First-principles data

With r²SCAN+rVV10, we obtain for MgCdZnAs2 in P21/m a lattice thermal conductivity in its best direction at 300 K by the Boltzmann equation in r2SCAN of 1.53 W/(m K). With r²SCAN+rVV10, we obtain for MgGa₂SiN₄ in I4̄2m, no. 121 a lattice thermal conductivity in its best direction at 300 K by the Boltzmann equation in r2SCAN of 92.05 W/(m K). Calculations on CdInGaSnP₄ in I4̄, no. 82 (temperature: 300) with r²SCAN+rVV10 yield a lattice thermal conductivity in its best direction at 300 K by the Boltzmann equation in r2SCAN of 24.78 W/(m K), a mean lattice thermal conductivity with one isotope of each element at 300 K by the Boltzmann equation in r2SCAN of 25.52 W/(m K), a share of the heat-carrying phonons' scattering that is by four-phonon collisions at 300 K by the Boltzmann equation in r2SCAN of 15.9 %, a lattice thermal conductivity along a at 300 K by the Boltzmann equation in r2SCAN of 24.78 W/(m K), a lattice thermal conductivity along b at 300 K by the Boltzmann equation in r2SCAN of 24.78 W/(m K) and a lattice thermal conductivity along c at 300 K by the Boltzmann equation in r2SCAN of 22.90 W/(m K). Calculations on PtAlO₄ in Cmmm, no. 65 (temperature: 300) with r2SCAN (remark: without scattering by electrons; metallic, and in good metals electrons carry most of the heat; the lattice part leaves out scattering by electrons, so may be too high) yield a lattice thermal conductivity in its best direction at 300 K by the Boltzmann equation in r2SCAN of 108.14 W/(m K), a mean lattice thermal conductivity with one isotope of each element at 300 K by the Boltzmann equation in r2SCAN of 64.75 W/(m K), a lattice thermal conductivity along a at 300 K by the Boltzmann equation in r2SCAN of 55.88 W/(m K), a lattice thermal conductivity along b at 300 K by the Boltzmann equation in r2SCAN of 27.55 W/(m K) and a lattice thermal conductivity along c at 300 K by the Boltzmann equation in r2SCAN of 108.14 W/(m K). Calculations on CdGa₄ON₄ in P3m1, no. 156 (temperature: 300) with r2SCAN yield a lattice thermal conductivity in its best direction at 300 K by the Boltzmann equation in r2SCAN of 67.22 W/(m K), a mean lattice thermal conductivity with one isotope of each element at 300 K by the Boltzmann equation in r2SCAN of 58.75 W/(m K), a share of the heat-carrying phonons' scattering that is by four-phonon collisions at 300 K by the Boltzmann equation in r2SCAN of 7.7 %, a free path beyond which half of the heat is carried at 300 K by the Boltzmann equation in r2SCAN of 87.2 nm, a lattice thermal conductivity along a at 300 K by the Boltzmann equation in r2SCAN of 67.22 W/(m K) and a lattice thermal conductivity along b at 300 K by the Boltzmann equation in r2SCAN of 67.22 W/(m K). Calculations on CdZn₂Te₃ in Imm2, no. 44 (temperature: 300) with r²SCAN+rVV10 yield a lattice thermal conductivity in its best direction at 300 K by the Boltzmann equation in r2SCAN of 7.39 W/(m K), a mean lattice thermal conductivity with one isotope of each element at 300 K by the Boltzmann equation in r2SCAN of 6.96 W/(m K), a share of the heat-carrying phonons' scattering that is by four-phonon collisions in r2SCAN with dispersion forces at 300 K of 19.6 %, a free path beyond which half of the heat is carried at 300 K by the Boltzmann equation in r2SCAN of 160.0 nm, a lattice thermal conductivity along a at 300 K by the Boltzmann equation in r2SCAN of 7.39 W/(m K) and a lattice thermal conductivity along b at 300 K by the Boltzmann equation in r2SCAN of 6.31 W/(m K). With r2SCAN, we obtain for BaZn₂(AsO₄)₂ in R3̄, no. 148 (temperature: 300) a lattice thermal conductivity in its best direction at 300 K by the Boltzmann equation in r2SCAN of 2.59 W/(m K), a mean lattice thermal conductivity with one isotope of each element at 300 K by the Boltzmann equation in r2SCAN of 2.19 W/(m K), a share of the heat-carrying phonons' scattering that is by four-phonon collisions at 300 K by the Boltzmann equation in r2SCAN of 13.2 %, a free path beyond which half of the heat is carried at 300 K by the Boltzmann equation in r2SCAN of 12.9 nm, a lattice thermal conductivity along a at 300 K by the Boltzmann equation in r2SCAN of 2.59 W/(m K) and a lattice thermal conductivity along b at 300 K by the Boltzmann equation in r2SCAN of 2.59 W/(m K). Calculations on Li₃Zr₄Ni₄In₃Sn in R3m, no. 160 (temperature: 300) with r2SCAN yield a lattice thermal conductivity in its best direction at 300 K by the Boltzmann equation in r2SCAN of 7.60 W/(m K), a mean lattice thermal conductivity with one isotope of each element at 300 K by the Boltzmann equation in r2SCAN of 7.99 W/(m K), a share of the heat-carrying phonons' scattering that is by four-phonon collisions at 300 K by the Boltzmann equation in r2SCAN of 6.1 %, a free path beyond which half of the heat is carried at 300 K by the Boltzmann equation in r2SCAN of 42.0 nm, a lattice thermal conductivity along a at 300 K by the Boltzmann equation in r2SCAN of 7.48 W/(m K) and a lattice thermal conductivity along b at 300 K by the Boltzmann equation in r2SCAN of 7.48 W/(m K). With r2SCAN, we obtain for LiLa₂VO₆ in C2, no. 5 (temperature: 300) a lattice thermal conductivity in its best direction at 300 K by the Boltzmann equation in r2SCAN of 6.05 W/(m K), a mean lattice thermal conductivity with one isotope of each element at 300 K by the Boltzmann equation in r2SCAN of 4.82 W/(m K), a share of the heat-carrying phonons' scattering that is by four-phonon collisions at 300 K by the Boltzmann equation in r2SCAN of 7.0 %, a free path beyond which half of the heat is carried at 300 K by the Boltzmann equation in r2SCAN of 8.6 nm, a lattice thermal conductivity along a at 300 K by the Boltzmann equation in r2SCAN of 2.47 W/(m K) and a lattice thermal conductivity along b at 300 K by the Boltzmann equation in r2SCAN of 5.92 W/(m K). With r2SCAN, we obtain for Be₂GeSiP₄ in Pc, no. 7 (temperature: 300) a lattice thermal conductivity in its best direction at 300 K by the Boltzmann equation in r2SCAN of 65.75 W/(m K), a mean lattice thermal conductivity with one isotope of each element at 300 K by the Boltzmann equation in r2SCAN of 70.90 W/(m K), a share of the heat-carrying phonons' scattering that is by four-phonon collisions at 300 K by the Boltzmann equation in r2SCAN of 4.3 %, a free path beyond which half of the heat is carried at 300 K by the Boltzmann equation in r2SCAN of 572.6 nm, a lattice thermal conductivity along a at 300 K by the Boltzmann equation in r2SCAN of 59.39 W/(m K) and a lattice thermal conductivity along b at 300 K by the Boltzmann equation in r2SCAN of 63.68 W/(m K). With r2SCAN, we obtain for Mg₂ScNbO₆ in R3, no. 146 (temperature: 300) a lattice thermal conductivity in its best direction at 300 K by the Boltzmann equation in r2SCAN of 9.03 W/(m K), a mean lattice thermal conductivity with one isotope of each element at 300 K by the Boltzmann equation in r2SCAN of 8.89 W/(m K), a share of the heat-carrying phonons' scattering that is by four-phonon collisions at 300 K by the Boltzmann equation in r2SCAN of 3.0 %, a free path beyond which half of the heat is carried at 300 K by the Boltzmann equation in r2SCAN of 49.7 nm, a lattice thermal conductivity along a at 300 K by the Boltzmann equation in r2SCAN of 8.78 W/(m K) and a lattice thermal conductivity along b at 300 K by the Boltzmann equation in r2SCAN of 8.78 W/(m K). In experiments on InSb (F-43m), the thermal conductivity is 0.18 W/(cm K) (300 K) and the thermal conductivity is 16 W/(m K) (300 K, lattice part). Calculations on zinc-blende InSb (temperature: 300) with r2SCAN (remark: without scattering by electrons) yield a lattice thermal conductivity in its best direction at 300 K by the Boltzmann equation in r2SCAN of 16.03 W/(m K), a mean lattice thermal conductivity with one isotope of each element at 300 K by the Boltzmann equation in r2SCAN of 16.14 W/(m K), a lattice thermal conductivity along a at 300 K by the Boltzmann equation in r2SCAN of 16.03 W/(m K), a lattice thermal conductivity along b at 300 K by the Boltzmann equation in r2SCAN of 16.03 W/(m K) and a lattice thermal conductivity along c at 300 K by the Boltzmann equation in r2SCAN of 16.03 W/(m K). With r²SCAN+rVV10, we obtain for Y2TeSe2 in Immm a lattice thermal conductivity in its best direction at 300 K by the Boltzmann equation in r2SCAN of 5.91 W/(m K). Calculations on ν-DyBO₃ in P1̄, no. 2 with r2SCAN yield a lattice thermal conductivity in its best direction at 300 K by the Boltzmann equation in r2SCAN of 4.18 W/(m K). With r²SCAN+D4, we obtain for SiSe in Cmc2₁, no. 36 a lattice thermal conductivity in its best direction at 300 K by the Boltzmann equation in r2SCAN of 15.20 W/(m K) and a rise in the lattice thermal conductivity in r2SCAN with dispersion forces at 300 K with one isotope of each element of 3.5 %. Calculations on orthorhombic PrGaO₃ with r2SCAN yield a lattice thermal conductivity in its best direction at 300 K by the Boltzmann equation in r2SCAN of 6.56 W/(m K) and a rise in the lattice thermal conductivity in r2SCAN at 300 K with one isotope of each element of 0.41 %.